First-principles data

- La4SiTeS2 in P2/m: r2SCAN+rVV10 computed band gap 0.0 eV
- alpha-dilithium oxide, (110) surface plane, terminated by a half layer of Li2O over Li2O: r²SCAN surface energy 0.9 J/m2
- FeCo3Pd2 in P2/m: GGA-PBEsol net magnetic moment 1.4 μB/atom
- sodium triniobate in Ibam: r²SCAN r2SCAN gap without the coupling 2.77 eV
- K2Te4O9 in P21/c: r²SCAN formation energy -1.3 eV/atom
- Ca2Sn in Pnma: r²SCAN density 3.45 g/cm³, energy above competing phases -64 meV/atom, cohesive energy 3.24 eV/atom; vs experimental value: density = 3.47 g/cm³ (single crystal, 273 K)
- Ba3SnS5 in I4/mcm: r2SCAN+rVV10 electron mass (in the ab plane) 0.81 m_e, electron mass (along c) 0.89 m_e
- KNaMg2Bi2 in P4mm: HSE bulk modulus 22 GPa
- CuNbO3F in P-1, at 300 K: r²SCAN lattice thermal conductivity (a) 7.9 W/(m K), lattice thermal conductivity (b) 5.2 W/(m K), lattice thermal conductivity (c) 8.6 W/(m K)
- BaB2S4 in P21/c, at 600 K: r²SCAN median speed (heat carriers along the worst direction) 1.6 km/s, median lifetime (heat carriers along the worst direction) 7.7 ps
- PbYBiZrO6 in P4bm: HSE computed band gap 2.8 eV
- amorphous Y2O3, C on O's site, mean over sites: r²SCAN (remark: the same calculation in HSE06 failed its lab check; a learned potential made the glass) transition level above valence band (0/-2) 2.75 eV, transition level above valence band (+1/-2) 2.72 eV
- K2Ca2Si2O7 in P63/mmc: HSE computed least direct gap 4.42 eV
- Gd3Cu3Sb4 in I-43d, interstitial H: r²SCAN (remark: may include the filling of a band) binding energy of one added H atom -1.10 eV
- Fe2Ni2Al in R-3m: LDA (remark: doubtful: it includes the strain energy of another functional's geometry) formation energy -0.2 eV/atom
- Fe2BiSbO8 in Immm, +1.6% uniaxial strain along [100]: HSE lowest optical phonon at the zone centre (negative if imaginary) 80.28 cm⁻¹
- YTaB4 in P6/mmm: GGA-PBEsol elastic constant C33 427.4 GPa, elastic constant C44 241.2 GPa, Drude plasma energy (mean over directions) 4.540 eV, Drude plasma energy (in the basal plane) 4.946 eV, Drude plasma energy (along c) 3.593 eV, resistivity times mean free path, ρλ (mean over directions) 18.61 10⁻¹⁶ Ω m²
- non-crystalline (Ta2O5)0.3(Nb2O5)0.238(HfO2)0.277(GeO2)0.185: r²SCAN (remark: a learned potential made the glass) static dielectric constant 16.653
- Hf3Fe8Al in R3m: r²SCAN plasma frequency 2.75 eV, rms Fermi velocity 3.29 ×10⁵ m/s, resistivity times mean free path 23.8 ×10⁻¹⁶ Ω m², lowest plasma frequency 2.73 eV, highest plasma frequency 2.77 eV, resistivity times mean free path along best axis 22.9 ×10⁻¹⁶ Ω m²
- Cs2PdBr2Cl2 in Cmmm: r2SCAN with spin–orbit coupling valence spin splitting 0.00 meV, valence spin splitting coefficient α 0.00 eV Å, conduction spin splitting 0.00 meV, conduction spin splitting coefficient α 0.00 eV Å
- elemental silicon, substitutional Zn neighboring Li at an interstitial site (Zn_Si–Li_i): HSE transition level above valence band (0/-1) 0.24 eV, transition level below conduction band (0/-1) 0.90 eV
- Pb2SnSSe2 in P-3m1: r2SCAN+rVV10 formation energy -0.6 eV/atom
- K2ZrWN4 in I-4: HSE computed least direct gap 3.55 eV, computed band gap with spin-orbit coupling 3.49 eV, computed least direct gap with spin-orbit coupling 3.53 eV
- Cu2MnTe2 in P2/c: r2SCAN+rVV10 density 6.92 g/cm³, energy above competing phases 37 meV/atom, cohesive energy 3.58 eV/atom
- Na2YKI5Br in P1: HSE (remark: without LO-TO splitting) highest zone-center phonon frequency 178 cm-1
- Y3In3ZrTe8 in R-3m, at 300 K: r2SCAN+rVV10 median free path (heat carriers) 13 nm, median speed (heat carriers) 1.5 km/s, median lifetime (heat carriers) 7.6 ps
- TaIrSi in Pnma: r2SCAN+SOC formation energy -0.9 eV/atom
- Cs2U2O7 in C2/m, +2.25% biaxial strain in the (001) plane: r2SCAN+D3(BJ) energy relative to the unstrained cell 11.53 meV/atom, mean in-plane stress, positive in tension 4.017 GPa
- Sr2RhTaO6 in I4/m, substitutional vanadium on the Rh site: r2SCAN with HSE06 band edges transition level above valence band (+2/+1) 1.17 eV, transition level below conduction band (+2/+1) 1.85 eV, transition level above valence band (+1/0) 1.73 eV, transition level below conduction band (+1/0) 1.29 eV, transition level above valence band (0/-1) 2.61 eV, transition level below conduction band (0/-1) 0.41 eV
- Ag2Cr3TaS8 in R-3m: r2SCAN shifted to the HSE06 gap computed onset above band gap 0.19 eV, onset of direct absorption at 10 per μm 1.32 eV, direct absorption at 589 nm 16 per μm, efficiency of an ideal solar cell 0.5 μm thick by direct absorption 19.7 %
- Mg2Pd4InSb in R-3m: r²SCAN mean Bader charge (Mg) 1.62 e, mean Bader charge (Pd) -0.93 e, mean Bader charge (In) 0.42 e, mean Bader charge (Sb) 0.06 e
- Y3Co2Ga in P4/mmm, -1.5% biaxial strain in the (001) plane: HSE density of states within about 0.2 eV of the Fermi level 0.402 states/eV per atom, spin polarisation near the Fermi level 5.66 %, largest spin moment on one atom 1.665 μB, energy relative to the unstrained cell 4.275 meV/atom, mean in-plane stress, positive in tension -2.009 GPa